First-principles data

1. monoclinic Cs2SrSn2Se3S [No. 8]: GGA-PBEsol E_form -1.1 eV/atom
2. In3Al3As2N3Sb [Cm]: optB88-vdW (remark: doubtful: it includes the strain energy of another functional's geometry) E_form -0.3 eV/atom
3. monoclinic C5H4O4N2 [No. 4]: r2SCAN+rVV10 E_form -0.2 eV/atom
4. LuOBr [R-3m]: r2SCAN+rVV10 E_form -3.2 eV/atom
5. rhombohedral Ba2CaC6O6N6 [No. 148]: r²SCAN E_form -1.4 eV/atom
6. Lu3Sb2Se [P-3m1]: r²SCAN E_form -1.4 eV/atom
7. TiSn3S4Se4 [P3m1]: SevenNet-0 (machine-learned potential) (remark: doubtful: it includes the strain energy of another functional's geometry) E_form -0.6 eV/atom
8. rhombohedral Mg2VSbO6 [No. 146]: r²SCAN E_form -2.4 eV/atom
9. monoclinic Rb2KTlCl6 [No. 14]: r2SCAN+rVV10 E_form -1.8 eV/atom
10. hexagonal YNiSi [No. 187]: r²SCAN (remark: doubtful: it relaxed to a cell whose proportions differ from the given one's by over 8%) E_form -0.8 eV/atom
11. monoclinic Sr2FeF7 [No. 14]: r2SCAN+U E_form -3.6 eV/atom
12. tetragonal SrPbN2 [No. 122]: HSE E_form 0.2 eV/atom
13. monoclinic Cd2ZnS2Te [No. 8]: BEEF-vdW (remark: doubtful: it includes the strain energy of another functional's geometry) E_form -0.6 eV/atom
14. orthorhombic Fr2PuO3 [No. 36]: r2SCAN+rVV10 E_form -2.4 eV/atom
15. trigonal Cd5Se4S [No. 156]: r²SCAN E_form -0.8 eV/atom
16. tetragonal Y2Rh5GeB2 [No. 127]: r²SCAN E_form -0.8 eV/atom
17. tetragonal CuBe2GaTe4 [No. 82]: r²SCAN E_form -0.4 eV/atom
18. Bi3Sb2Te [P-3m1]: WC (remark: doubtful: it includes the strain energy of another functional's geometry) E_form 0.0 eV/atom
19. trigonal Ga2Al4Sb3As3 [No. 156]: LDA E_form -0.3 eV/atom
20. Na2CdO2 [P21/c]: r²SCAN E_form -1.3 eV/atom
21. monoclinic CsSrPO4 [No. 11]: r²SCAN E_form -2.8 eV/atom
22. orthorhombic Rb2Na2TiTe4 [No. 21]: PET-MAD-S 1.6+D3(BJ) (machine-learned potential) E_form -1.1 eV/atom
23. tetragonal WReFe2Pt4 [No. 123]: r²SCAN E_form -0.1 eV/atom
24. monoclinic GaF2 [No. 15]: r²SCAN E_form -2.5 eV/atom